First-principles data

crystal & space group & system & method & remark & result \\
\hline
C$_{12}$H$_{13}$BN$_8$ & P2$_1$, monoclinic & - & r2SCAN+rVV10 & - & average Bader volume per C atom 10.3 Å3; average Bader volume per H atom 5.6 Å3; average Bader volume per B atom 1.4 Å3; average Bader volume per N atom 14.0 Å3 \\
KTl$_2$CdBr$_5$ (potassium thallium cadmium bromide) & Cmc2$_1$, orthorhombic & - & r2SCAN+rVV10 & - & calculated direct band gap 3.09 eV; calculated band gap including spin-orbit coupling 2.63 eV \\
MgNiO$_2$ (magnesium nickel oxide) & I4$_1$/amd, tetragonal & - & r2SCAN+U & - & total magnetic moment per atom 0.00 μ_B/atom \\
LaGeBO$_5$ & P3$_1$, trigonal & lanthanum vacancy, at the allowed chemical potentials that minimize its formation energy & r2SCAN with HSE06 band edges & further charges may be stable & formation energy at the VBM for charge state +1 5.11 eV; formation energy at the VBM for charge state 0 6.55 eV; formation energy at the VBM for charge state -1 7.91 eV; formation energy at the VBM for charge state -2 9.42 eV; formation energy at the VBM for charge state -3 11.53 eV \\